## tetragonal MnFe₃N₄ [P-4m2]
r2SCAN meta-GGA results
unit cell volume (8 atoms): 86.96 Å³
volume per atom: 10.87 Å³